Within PBEsol+DMFT, NiTaO4 (I41md) is found to have a largest lasting moment of a d shell in the paramagnet of 0.873 μB and a largest instantaneous moment of a d shell of 1.401 μB. Sr2AgAuO4 (C2/m) (+1% equibiaxial strain in (100)) was studied in LDA, where its lowest optical phonon at the zone centre (negative if imaginary) equals 64.27 cm⁻¹. Ra2Cu3O4Cl2 (I4/mmm) was studied in r²SCAN+U, where its electrons per atom (filled shells, Cu 3d) equals 9.2, its band centre from the valence band top (filled shells, Cu 3d) equals -4.39 eV, its electrons per atom (filled shells, O 2p) equals 5.3, its band centre from the valence band top (filled shells, O 2p) equals -3.36 eV, its electrons per atom (filled shells, Cl 3p) equals 5.8 and its band centre from the valence band top (filled shells, Cl 3p) equals -3.37 eV. Within r²SCAN with spin–orbit coupling, BaPdO3 (P63mc) is found to have a undoped Seebeck coefficient (900 K) of 161 μV/K. the MoMnAs2(0 1 1) surface (P21/m) was studied in r2SCAN, where its surface energy equals 1.11 J/m2. A Ni_Co center in LaCo (R-3m) (1 of 14 replaced) was studied in PBEsol, where its substitution energy equals -0.31 eV. Within vdW-DF2, cubic Laves phase LaAl2 is found to have a volume of 23.6 Å³/atom. LuAgSn (P-62m) was studied in r2SCAN, where its phonon-limited resistivity at 300 K equals 46.0 μΩ cm. Within LDA, CH7Al3O (P-1) (in the unit cell of CH7Ga3O) is found to have a calculated band gap of 1.94 eV. double perovskite Ca2GaTaO6 (at a temperature of 300 K) was studied in r2SCAN, where its lattice thermal conductivity equals 5.7 W/(m K), its isotopically pure lattice thermal conductivity equals 5.7 W/(m K), its lattice thermal conductivity in 100 nm grains equals 4.1 W/(m K), its lattice thermal diffusivity equals 2.0 mm²/s, its isochoric heat capacity equals 2.83 MJ/(m³ K) and its heat capacity weighted anharmonic linewidth percent of frequency equals 2.2. Within r²SCAN+rVV10, C10H2I2O2S2 (P21/c) is found to have a hole mass (at 25° from a) of 0.83 m_e, a hole mass (at 24° from [101]) of 1.8 m_e and a hole mass (along b) of 15 m_e. AlGaAs2(001) (P-4m2) [zincblende (100)] deposited on CdSnP2(100) (I-42d), coincidence cell 4 was studied in HSE06 (remark: not checked against measurements), where its valence offset (film less substrate) equals 0.11 eV and its conduction offset (film less substrate) equals 0.67 eV. Ba2MgBi2 (Cmc21) was studied in r²SCAN with spin–orbit coupling (remark: The undoped crystal's own electrons and holes change the coefficient by 10 μV/K or more up to 10¹⁸ per cm³ at 600 K and up to 10¹⁹ at 900 K, and the second set's often at heavier doping and lower temperature too. Those values hang on the gap, and on giving electrons and holes the same relaxation time. r2SCAN usually makes a gap too narrow. HSE06 gives these bands a gap of 0.47 eV), where its undoped conductivity over relaxation time (c, 300 K) equals 7.4e-05 ×10¹⁸ per Ω m s, its undoped conductivity over relaxation time (c, 600 K) equals 0.025 ×10¹⁸ per Ω m s and its undoped conductivity over relaxation time (c, 900 K) equals 0.23 ×10¹⁸ per Ω m s. Au3Cu (I4/mmm) (+1.2% equibiaxial strain in (100)) was studied in EAM (force field), where its lowest optical phonon at the zone centre (negative if imaginary) equals 86.59 cm⁻¹. SrMo(BO3)2 (R-3) was studied in r²SCAN+U, where its nearest neighbours (B–O) equals 1.38 Å, its nearest neighbours (Mo–O) equals 2.04 Å and its nearest neighbours (Sr–O) equals 2.53 Å. Within PBEsol, BaCaRu2O8 (P-1) is found to have a largest spin moment on one atom of 0.858 μB.